Computed values

compound & space group & method & result \\
\hline
tetragonal V$_2$Ni$_9$Rh & P4/mmm & r2SCAN & ΔE$_{hull}$ 76 meV per atom; cohesive energy of the solid 4.82 eV per atom; DOS(E$_F$) 0.65 per eV per atom; band value of the electronic specific heat coefficient 18.5 mJ/(mol K²); ρ 9.18 g/cm3 \\
orthorhombic Sr$_3$Mg$_2$Sn$_9$ & Immm & r2SCAN & ΔE$_{hull}$ 117 meV per atom; cohesive energy of the solid 3.05 eV per atom; DOS(E$_F$) 0.41 per eV per atom; band value of the electronic specific heat coefficient 13.4 mJ/(mol K²); ρ 5.59 g/cm3; DFT+SOC formation energy -0.327 eV per atom \\
BaPbI & R-3m & r2SCAN+rVV10 & ΔE$_{hull}$ 75 meV per atom; cohesive energy of the solid 3.56 eV per atom; DOS(E$_F$) 0.07 per eV per atom; band value of the electronic specific heat coefficient 0.45 mJ/(mol K²); ρ 6.01 g/cm3; DFT+SOC formation energy -1.309 eV per atom \\
orthorhombic La$_2$Co$_2$Cu & Immm & r2SCAN & ΔE$_{hull}$ 89 meV per atom; cohesive energy of the solid 4.25 eV per atom; DOS(E$_F$) 0.50 per eV per atom; band value of the electronic specific heat coefficient 5.85 mJ/(mol K²); ρ 7.65 g/cm3 \\
cubic TiTaCrMn & F$\bar{4}$3m & r2SCAN & ΔE$_{hull}$ 60 meV per atom; cohesive energy of the solid 4.85 eV per atom; DOS(E$_F$) 0.90 per eV per atom; band value of the electronic specific heat coefficient 8.48 mJ/(mol K²); ρ 9.79 g/cm3; DFT+SOC formation energy -0.013 eV per atom \\
tetragonal Mg$_2$Rh$_2$Ge & P4/mbm & r2SCAN & ΔE$_{hull}$ 24 meV per atom; cohesive energy of the solid 4.21 eV per atom; DOS(E$_F$) 0.48 per eV per atom; band value of the electronic specific heat coefficient 5.70 mJ/(mol K²); ρ 6.58 g/cm3 \\
monoclinic ScZr$_5$Ir$_6$ & C2/m & r2SCAN & ΔE$_{hull}$ 75 meV per atom; cohesive energy of the solid 7.19 eV per atom; DOS(E$_F$) 0.62 per eV per atom; band value of the electronic specific heat coefficient 17.6 mJ/(mol K²); ρ 13.01 g/cm3; DFT+SOC formation energy -0.911 eV per atom \\
trigonal Ba$_6$NiCu & P$\bar{3}$1c & r2SCAN & ΔE$_{hull}$ 49 meV per atom; cohesive energy of the solid 2.56 eV per atom; DOS(E$_F$) 0.69 per eV per atom; band value of the electronic specific heat coefficient 12.96 mJ/(mol K²); ρ 3.90 g/cm3 \\
tetragonal SrRh$_2$GeSi & P4/nmm & r2SCAN & ΔE$_{hull}$ 92 meV per atom; cohesive energy of the solid 5.07 eV per atom; DOS(E$_F$) 0.44 per eV per atom; band value of the electronic specific heat coefficient 5.20 mJ/(mol K²); ρ 7.25 g/cm3 \\
orthorhombic KEu$_2$CuS$_6$ & Fddd & r2SCAN & ΔE$_{hull}$ 34 meV per atom; cohesive energy of the solid 4.00 eV per atom; DOS(E$_F$) 0.69 per eV per atom; band value of the electronic specific heat coefficient 16.2 mJ/(mol K²); ρ 4.12 g/cm3 \\
trigonal MoMnAlC & P$\bar{3}$m1 & r2SCAN & ΔE$_{hull}$ 54 meV per atom; cohesive energy of the solid 5.20 eV per atom; DOS(E$_F$) 0.34 per eV per atom; band value of the electronic specific heat coefficient 3.24 mJ/(mol K²); ρ 6.42 g/cm3 \\
rhombohedral Hf$_3$Pd$_4$ & R$\bar{3}$ & r2SCAN & ΔE$_{hull}$ 16 meV per atom; cohesive energy of the solid 5.80 eV per atom; DOS(E$_F$) 0.54 per eV per atom; band value of the electronic specific heat coefficient 8.96 mJ/(mol K²); ρ 12.95 g/cm3; DFT+SOC formation energy -0.735 eV per atom \\
tetragonal Ca$_5$Pt$_2$Bi & I4/mcm & r2SCAN & ΔE$_{hull}$ 6 meV per atom; cohesive energy of the solid 3.93 eV per atom; DOS(E$_F$) 0.63 per eV per atom; band value of the electronic specific heat coefficient 11.92 mJ/(mol K²); ρ 5.89 g/cm3; DFT+SOC formation energy -0.895 eV per atom \\
orthorhombic Ti$_5$VGa$_6$ & Immm & r2SCAN & ΔE$_{hull}$ 7 meV per atom; cohesive energy of the solid 4.25 eV per atom; DOS(E$_F$) 0.47 per eV per atom; band value of the electronic specific heat coefficient 13.2 mJ/(mol K²); ρ 6.44 g/cm3 \\
trigonal NiAgBi$_2$ & P$\bar{3}$m1 & r2SCAN & ΔE$_{hull}$ 46 meV per atom; cohesive energy of the solid 2.98 eV per atom; DOS(E$_F$) 0.36 per eV per atom; band value of the electronic specific heat coefficient 3.44 mJ/(mol K²); ρ 10.75 g/cm3; DFT+SOC formation energy 0.087 eV per atom \\
tetragonal Zr$_2$Ni$_2$Cu & P4/mbm & r2SCAN & ΔE$_{hull}$ 57 meV per atom; cohesive energy of the solid 5.25 eV per atom; DOS(E$_F$) 0.68 per eV per atom; band value of the electronic specific heat coefficient 8.05 mJ/(mol K²); ρ 7.71 g/cm3 \\